Q: What does PBEsol+D3(BJ) give for rhombohedral Al1 As1 Se1 Zn1 in R3m?
A: The unit cell volume (hexagonal axes, 12 atoms) is 264.0 Å³.

Q: What does PBEsol give for Y4InAl2N7 in R3m?
A: The conventional cell volume (hexagonal axes) is 518.3 Å³, the number of atoms in the cell is 42 and the volume per atom is 12.34 Å³.

Q: What does SevenNet-0 (machine-learned potential) give for trigonal Mg2 O3 Zn1 in P-3m1?
A: The unit cell volume is 58.99 Å³, the number of atoms in the cell is 6 and the volume per atom is 9.832 Å³.

Q: What does r2SCAN give for TiPt9Cu2 in P4/mmm?
A: The volume of the unit cell (Z = 1) is 175.6 Å³.

Q: What does r²SCAN+rVV10 give for cubic Gd1 Pd3 in Pm-3m?
A: The unit cell volume is 68.56 Å³ and the number of atoms in the cell is 4.

Task: estimate the r²SCAN+U result for hexagonal O3 Ti1 Zn2 in P-6m2.
Answer: volume of the conventional unit cell 75.42 Å³ and number of formula units Z 1

Q: What does r2SCAN give for tetragonal ordered PtHg₀.₂Zn₀.₈ in P4/mmm?
A: The volume of the unit cell (10 atoms) is 148.5 Å³.

Task: estimate the PBEsol+D3 result for cubic cesium cadmium trichloride.
Answer: unit cell volume 140.2 Å³ and number of atoms in the cell 5